Simulation summary

LiGeSbTe3 (P3m1) by r²SCAN shifted to the HSE06 gap with spin–orbit coupling → theoretical offset of the absorption onset above the band gap 0.08 eV, photon energy at which the direct absorption coefficient reaches 10 μm⁻¹ 1.29 eV, direct-transition absorption coefficient α(589 nm) 90 per μm, ideal solar conversion efficiency of a 0.5 micron thick PV cell without phonon-assisted absorption 21.7 %
manganese iron boride (MnFeB2) (Amm2) by r²SCAN+DMFT at 600 K with a fixed double counting → magnetic-ion character at the poorer band edge in DMFT, set to 0 if gapless or if a wide band determines the gap 0.00 %, site-averaged persistent magnetic moment μ_Fe in DMFT 0.97 μ_B
TiO2(B) (C2/m), +6.75% shear strain between [001] and [010] by r2SCAN → E_strained − E_unstrained 10.76 meV/atom, shear stress component 4.292 GPa
iron nickel gallium nitride (FeNi2GaN) (P4/mmm) by r2SCAN → resistivity–mean free path product along the worst axis 27.7 ×10⁻¹⁶ Ω m², degree of spin polarization of the current 23 %